Computed values

Q: What does r2SCAN give for the (100) surface of NbVO5 [Pnma, No. 62] (outermost layer O, subsurface V)?
A: The surface energy per unit area is 0.54 J m⁻².

Q: What does r2SCAN+rVV10 give for Ti3IrS8 [R-3m, No. 166]?
A: The position of the reflectivity dip is 410 nm and the dip reflectance is 27 %.

Q: What does r2SCAN give for HgMo6S8 [R-3, No. 148]?
A: The elastic constant C15 is 3.2 GPa.

Task: estimate the r2SCAN+rVV10 result for the (100) surface of YAgSn2Se4 [P2/m, No. 10] (outermost layer half a plane of YSn, subsurface 2 Se, from the bulk band edges).
Answer: surface ionization potential (IP) 4.13 eV

Task: estimate the r2SCAN result for V6PtGe [Pm-3].
Answer: Vzz at the V nucleus 2.46 ×10²¹ V/m², ηQ(V) 0.56, V quadrupolar coupling constant CQ (absolute value) 3.09 MHz, highest ν_NQR(V) 0.640 MHz, Vzz at the Ge nucleus 0.50 ×10²¹ V/m² and ηQ(Ge) 0.00

Task: estimate the r2SCAN result for ordered Au2C3Se1.5S1.5 [P1, No. 1] (remark: doubtful: it includes the strain energy of another functional's geometry).
Answer: excess enthalpy over a mechanical mixture of P-1 Au2C3S3 and P-1 Au2C3Se3 1.469 meV/atom

Task: estimate the r2SCAN result for NbMo5 [C2/m, No. 12].
Answer: CIE 1976 lightness 82, a* value 0.00, yellowness (b*) -1 and chroma C* 1

Q: What does r2SCAN give for a VZn3/AlGaN2(0001) stack?
A: The specific interface energy γi is 1.06 J m⁻².